Simulation summary

Formula & Space group & Case & Functional & Mobility of electrons in the cell [cm²/(V s)] & Mobility of holes in the cell [cm²/(V s)] \\
\hline
tetragonal Ga2SiTe & I-42d, no. 122 & - & AMSET (on r²SCAN's bands) & 273.9 & 300.0 \\
tetragonal In3Al5As8 & P-4, no. 81 & light: lamp, lifetime: 1, gap: HSE06, bands: semilocal & AMSET (on r²SCAN's bands) & 1568.0 & 145.9 \\
tetragonal Al2SiTe & I-42d, no. 122 & - & AMSET (on r²SCAN's bands) & 248.2 & 207.8 \\